Calculations on Co3Mg3Si8 [F-43m, no. 216] with r²SCAN yield a d_NN(Co–Si) of 2.27 Å, a d_NN(Mg–Co) of 2.70 Å and a d_NN(Mg–Si) of 2.87 Å. Calculations on γ-YPS with r2SCAN+U, at the ground state's structure yield an estimated energy separation from the Ce³⁺ 5d state to the conduction band minimum of 0.72 eV. Calculations on Pb3TiO6 [Cmc21] with r²SCAN (remark: has imaginary modes) yield an ion-clamped dielectric constant of 5.80, a real part of the refractive index of 2.41, a refractive index anisotropy (Δn) of 0.009, a reflectance R (hν < E_g) of 0.171, an electronic polarizability α_e of 22.7 Å³ per formula unit and a highest longitudinal-optic (LO) polar mode frequency of 827 cm-1. With r2SCAN+rVV10, we obtain for MoS3TeW [P3m1, no. 156] an electron occupation of the 5p subshell per tellurium atom of 4.0, an occupied Te 5p band center relative to the Fermi level of -3.76 eV, an electron occupation of the 3p subshell per sulfur atom of 4.3 and an occupied S 3p band center relative to the Fermi level of -4.87 eV. With r2SCAN+rVV10, we obtain for monolayer MoTe2 on Ir(100) a W_ad (unrelaxed) of 1.78 J/m^2, a sheet-to-surface distance of 2.44 Å, a contact work function of 5.75 eV and a change in vacuum level upon adsorption of the 2D material of -1.38 eV. With r²SCAN, we obtain for HfO4Th [I41/a, no. 88] an E_form of -3.94 eV/atom. Calculations on RbCaBi [P4/nmm] with r2SCAN+rVV10 yield a d_NN(Ca–Bi) of 3.21 Å and a d_NN(Rb–Bi) of 3.74 Å. With r²SCAN, we obtain for Al5C3N [P63mc, no. 186] (remark: signs depend on the cell's orientation) a linear electrooptic coefficient r33 (electronic only) of 0.21 pm/V, a linear electrooptic coefficient r13 (electronic only) of -0.48 pm/V and a linear electrooptic coefficient r51 (electronic only) of -0.44 pm/V. With r2SCAN+rVV10, we obtain for Hg2PbRb2Te4 [C2/m, no. 12] an effective electron mass in the b direction of 0.19 m₀, an electron effective mass at 2° from the a axis of 0.46 m₀ and a m_e* at 2° from the ab-plane normal of 2.0 m₀. With r2SCAN+rVV10, we obtain for C26H26O8 [P-1, no. 2] an elastic constant C45 of -1.7 GPa, an elastic constant C46 of 3.0 GPa and an elastic constant C56 of 0.4 GPa. With r2SCAN+rVV10, we obtain for recoil-free γ-ray resonance absorption by neptunium-237 in BiK3Np2Se6 [C2/m, no. 12] a δ(Np) relative to NpAl2 of 24 mm/s. With r2SCAN+rVV10, we obtain for CuNa2NbS4 [P-42m, no. 111] an EFG V_zz (Na) of -1.08 ×10²¹ V/m², an EFG asymmetry (Na) of 0.27, a Na NQCC (absolute value) of 2.71 MHz, a highest zero-field quadrupole resonance frequency of the Na nuclei of 1.37 MHz, an EFG V_zz (Cu) of -1.30 ×10²¹ V/m² and an EFG asymmetry (Cu) of 0.00. With HSE, we obtain for AsI3F6 [P-1] a calculated lowest direct bandgap of 2.40 eV, a calculated E_g (with SOC) of 2.25 eV and a calculated minimum direct band gap with spin-orbit coupling of 2.34 eV. With r2SCAN+rVV10 with HSE06 band edges, we obtain for S_{i} in ordered Mg0.25Cd0.75S [P-43m, no. 215] a (2+/1+) thermodynamic transition level above the valence band edge of 0.29 eV, a (2+/1+) thermodynamic transition level below the conduction band edge of 2.40 eV, a (1+/0) thermodynamic transition level above the valence band edge of 0.64 eV and a (1+/0) thermodynamic transition level below the conduction band edge of 2.06 eV. Calculations on KO6SV [P212121, no. 19] (300 K) with r²SCAN yield a median group velocity v_g of the heat carriers of 2.2 km s⁻¹. Calculations on B2C2Ca [I4/mcm, no. 140] with r²SCAN yield an axial strain ε_a (%) at a volume strain of 1% of 0.15 and a relative change in cell parameter c (%) for a relative volume change of 1% of 0.70. With HSE, we obtain for MgNb2S4 [Pnnm, no. 58] an ion-clamped dielectric constant of 11.6, a real part of the refractive index of 3.40, a refractive index anisotropy (Δn) of 1.272, a reflectance R (hν < E_g) of 0.298 and an electronic polarizability α_e of 23.6 Å³ per formula unit. Calculations on H_{i} in zinc orthosilicate [I-42d, no. 122] with DD-RSH-CAM yield a (1+/1−) thermodynamic transition level above the valence band edge of 5.62 eV and a (1+/1−) thermodynamic transition level below the conduction band edge of 1.20 eV. With r2SCAN+D4, we obtain for I2La2P [P-3m1, no. 164] an elastic shear modulus of 13 GPa and a Young modulus of 34 GPa. With r²SCAN, we obtain for Ag7Sr3Zn2 [R-3m, no. 166] a DOS at E_F of 0.54 per eV per atom. With HSE, we obtain for AlCoSi [P21/m, no. 11] an E_form of -0.29 eV/atom. Calculations on PdSiY [Pmmn, no. 59] with r²SCAN yield a real dielectric function ε_1(633 nm) of 4.9 and an Im(ε) at 633 nm of 15. With HSE, we obtain for AgAuIn4 [P4/mmm, no. 123] a volume of 24.2 Å³ per atom. With r2SCAN+rVV10, we obtain for strontium tellurate(111) [P21/c, no. 14] a surface energy per unit area of 0.81 J/m^2. Calculations on C3Sc2Ti2 [C2/m, no. 12] with r²SCAN yield an E_form of -0.76 eV/atom. Calculations on the 99Ru Mössbauer spectrum of CaRuGa4 [Pmma] with r²SCAN yield a δ(Ru) relative to metallic Ru of -0.33 mm/s, a Ru quadrupole coupling constant of 0.14 mm/s, an EFG V_zz (Ru) of 1.75 ×10²¹ V/m² and an EFG asymmetry (Ru) of 0.88. With r2SCAN+rVV10, we obtain for C6H16Cl2N12O [Cmc21, no. 36] an electron band mass of 3.00 m₀. With r²SCAN, we obtain for bcc hafnium metal a 450 nm reflectance of 30 %, a 550 nm reflectance of 34 %, a 633 nm reflectance of 54 % and a 650 nm reflectance of 58 %. With r2SCAN+rVV10, we obtain for RbBeCl3 [C2/m] a calculated lowest direct bandgap of 6.62 eV. Calculations on Mn2Pd9Au [P4/mmm] with r2SCAN + SOC yield a magnetocrystalline anisotropy energy per unit volume of -0.33 MJ/m³ and a magnetocrystalline energy of -0.19 meV per magnetic atom. With r2SCAN+rVV10, we obtain for Fe3Ir8 [C2/m, no. 12] a volumetric mass density of 18.95 g/cm^3, a signed distance to the hull of all other phases (positive above) of 16 meV/atom, a cohesive energy (E_coh) of 6.96 eV/atom and an electronic density of states at the Fermi level N(E_F) of 0.68 per eV per atom. Calculations on HfNa2Se6U2 [C2/m, no. 12] with HSE yield a calculated lowest direct bandgap of 0.59 eV.